With r2SCAN, we obtain for erbium palladium phosphide (ErPdP) (space group Pnma, No. 62) a colour parameter L* of 73, a CIELAB a* of 0.00, a CIELAB b* (+ yellow, − blue) of 1 and a metric chroma C*ab of 1.
Calculations on hafnium sulfide (Hf13S24) (space group P-1, No. 2) with r2SCAN yield a ⟨V_Bader⟩(Hf) of 12.4 Å³ and a ⟨V_Bader⟩(S) of 27.6 Å³.
Calculations on hexagonal NiSe (space group P63/mmc) with r2SCAN+rVV10 yield a shear modulus of 44 GPa and a modulus of elasticity of 115 GPa.
With r2SCAN+rVV10, we obtain for the Fm-3m Fe3Si(111)/R-3m NaYS2(0001) interface, lattice match 2 a minimum interfacial distance of 2.45 angstrom and an interface dipole of 2.89 eV.
With HSE06 + SOC, we obtain for mobile holes (h⁺) in thorium phosphide (Th3P4) (space group I-43d, No. 220) a Seebeck coefficient at 900 K and a carrier concentration of 1e+18 cm⁻³ of -63 uV/K, a Seebeck coefficient at 900 K and a carrier concentration of 1e+19 cm⁻³ of 266 uV/K, a Seebeck coefficient at 900 K and a carrier concentration of 1e+20 cm⁻³ of 343 uV/K and a Seebeck coefficient at 900 K and a carrier concentration of 1e+21 cm⁻³ of 167 uV/K.
With r2SCAN, we obtain for CaNi2Sn2 (space group I4/mmm) an intraband plasma frequency of 5.17 eV, a Fermi-surface rms average of vF of 5.85 ×10⁵ m/s, a product of resistivity and mean free path of 11.1 ×10⁻¹⁶ Ω m², a lowest free-carrier plasma energy of 5.09 eV, a ħω_p (max) of 5.20 eV and a resistivity–mean free path product along the best axis of 10.4 ×10⁻¹⁶ Ω m².
With PBEsol, we obtain for WC-type MoP (+2.4% uniaxial strain along [1-100], other dimensions held) a lowest zone-centre optic mode frequency (negative when imaginary) of 391.9 1/cm.
With r2SCAN, we obtain for the Zr-Au-Zn compound Zr3Au4Zn2 (space group C2/m, No. 12) a shear modulus of 51.7 GPa, a modulus of elasticity of 138 GPa, a transverse contraction ratio of 0.33, a calculated density of 12.4 g/cm3, a K of 135 GPa and a universal anisotropy index (5G_V/GR + KV/KR − 6) of 0.98.
Calculations on conduction electrons in barium arsenide (BaAs2) (space group Pc, No. 7) with r2SCAN + SOC (remark: The undoped crystal's own electrons and holes change the coefficient by 10 μV/K or more up to 10¹⁸ per cm³ at 600 K and up to 10¹⁹ at 900 K, and the second set's often at heavier doping and lower temperature too. Those values hang on the gap, and on giving electrons and holes the same relaxation time. r2SCAN usually makes a gap too narrow. HSE06 gives these bands a gap of 0.82 eV) yield a Seebeck coefficient at 900 K and a carrier concentration of 1e+18 cm⁻³ of -150 uV/K, a Seebeck coefficient at 900 K and a carrier concentration of 1e+19 cm⁻³ of -242 uV/K, a Seebeck coefficient at 900 K and a carrier concentration of 1e+20 cm⁻³ of -240 uV/K and a Seebeck coefficient at 900 K and a carrier concentration of 1e+21 cm⁻³ of -107 uV/K.
Calculations on CaMg3Se4 (space group Cm) (at 2 GPa) with GW (G₀W₀@r2SCAN) yield a calculated Eg (direct) of 3.465 eV.
Calculations on sodium lithium neptunium sulfide (Na2LiNpS4) (space group P2/m, No. 10) with r2SCAN yield an average Na Bader charge of 0.86 e, an average Li Bader charge of 0.91 e, an average Np Bader charge of 2.04 e and an average S Bader charge of -1.17 e.
Calculations on C14H24N2NiO15P4 (space group C2/c) (-2% biaxial strain in the (001) plane) with r2SCAN+rVV10 yield a highest spin moment of any atom of 1.685 μ_B.
With PBEsol, we obtain for VAl2 (space group Cmmm) a calculated Eg of 0.0 eV.
Calculations on ScOBr (space group C2/m, No. 12) (on the lattice of ScOI) with HSE06+D3(BJ) yield a calculated Eg of 4.7 eV.
Calculations on potassium lithium cadmium chloride (K2LiCdCl5) (space group Cmc21, No. 36) with r2SCAN+rVV10 yield an energy above the convex hull of 12 meV atom⁻¹, a crystal binding energy relative to isolated atoms of 3.24 eV atom⁻¹ and a calculated density of 2.77 g/cm3.
With TPSS, we obtain for lanthanum ruthenium vanadium silicide (LaRuVSi2) (space group I-4m2, No. 119) a net magnetization of 0.1 Bohr magnetons per atom.